DFT results

Calculations on Sr2CoB2O6 [C2/m] with r²SCAN (remark: other calculations of this phase find no net moment) yield a magnetic moment of 3.00 μB/formula unit. With r²SCAN, we obtain for TbCuSi2 [Cmcm] (remark: 4f moments left out) a magnetic moment of 0.00 μB/formula unit. Calculations on LiCr(TeO3)2 [P21] with r2SCAN+U yield a magnetic moment of 0.00 μB/formula unit. With GGA-PBEsol, we obtain for Zn2GeVAs4 [I-42m] (remark: not the ground state) a magnetic moment of 0.98 μB/formula unit. Calculations on Mg4ZnO5 [I4/m] with r²SCAN yield a magnetic moment of 0.00 μB/formula unit. With r2SCAN+rVV10, we obtain for CsSnCl3 [Pna21] a magnetic moment of 0.00 μB/formula unit. With r2SCAN+U, we obtain for Ti2WO6 [P21/c] (remark: the magnetic order is undecided) a magnetic moment of 2.00 μB/formula unit. With TM, we obtain for USb [Fm-3m] (remark: another spin order may be lower) a magnetic moment of 2.63 μB/formula unit. Calculations on Sr2Cu(SeO3)2Cl2 [P21/c] with r²SCAN yield a magnetic moment of 0.00 μB/formula unit. Calculations on Co2CuSi2 [P4/mbm] with r²SCAN yield a magnetic moment of 0.00 μB/formula unit. With r2SCAN+rVV10, we obtain for Pb2ThGe2O8 [C2/m] a magnetic moment of 0.00 μB/formula unit. With r²SCAN, we obtain for Ta6MnSn2 [P-62m] a magnetic moment of 0.78 μB/formula unit. Calculations on gamma-GeSe [P63mc] with r2SCAN+rVV10 yield a magnetic moment of 0.00 μB/formula unit. With r2SCAN+U, we obtain for delafossite copper scandium oxide [R-3m] a magnetic moment of 0.00 μB/formula unit. With r2SCAN+rVV10, we obtain for CuMgAlCl6 [P1] a magnetic moment of 0.00 μB/formula unit. Calculations on Ni2RhAl [P4/mmm] with r2SCAN-L (remark: another spin order may be lower) yield a magnetic moment of 0.93 μB/formula unit. Calculations on NaPdCrF6 [P42nm] with r2SCAN+U yield a magnetic moment of 1.00 μB/formula unit. Calculations on BiSb3Te6 [C2/m] with r2SCAN+rVV10 yield a magnetic moment of 0.00 μB/formula unit. Calculations on HoMgCu4 [F-43m] with r²SCAN (remark: 4f moments left out) yield a magnetic moment of 0.00 μB/formula unit. With r2SCAN+rVV10, we obtain for triiron silicide [Fm-3m] a magnetic moment of 6.5 μB/formula unit. Calculations on Y(CO3)2 [I-42d] with r²SCAN yield a magnetic moment of 1.00 μB/formula unit. With r²SCAN, we obtain for NbRuBe [Pmma] a magnetic moment of 0.00 μB/formula unit. With r2SCAN+rVV10, we obtain for Ba4Pt2HfTiO12 [P-3m1] a magnetic moment of 0.00 μB/formula unit. Calculations on NaMgSb [P4/nmm] with GGA-PBE yield a magnetic moment of 0.00 μB/formula unit. With r²SCAN, we obtain for TiMn4BeGa2 [R-3m] (remark: the magnetic order is undecided) a magnetic moment of 11.27 μB/formula unit. With MVS, we obtain for SrIrRhO6 [P312] (remark: other calculations of this phase find no net moment) a magnetic moment of 2.06 μB/formula unit. Calculations on C40 vanadium disilicide [P6422] with RPBE yield a magnetic moment of 0.00 μB/formula unit. Calculations on aluminum hydroxide [P212121] with r2SCAN+rVV10 yield a magnetic moment of 0.00 μB/formula unit. Calculations on chudobaite Mg5(HAsO4)2(AsO4)2·10H2O with HSE06 yield a magnetic moment of 0.00 μB/formula unit. With r2SCAN+rVV10, we obtain for AcTcN3 [Pm-3m] a magnetic moment of 0.00 μB/formula unit. Calculations on CsRbPa2Se6 [Amm2] with r2SCANh yield a magnetic moment of 0.00 μB/formula unit. Calculations on TlCuZrTe3 [Cmcm] with r²SCAN yield a magnetic moment of 0.00 μB/formula unit.